## VWO4 (P-1)
GW (G0W0@HSE06) results
calculated band gap: 1.56 eV

## Eu₂Br₅ (P2₁/m)
HSE06 results
calculated band gap: 0.00 eV

## Sr₃IrN₃ (P6₃/m), (0001) slab, t_film = 5.2 Å
r²SCAN+D3(BJ) results
calculated band gap: 0.00 eV

## K₂PI₅ (I4mm)
PBEsol results
calculated band gap: 1.69 eV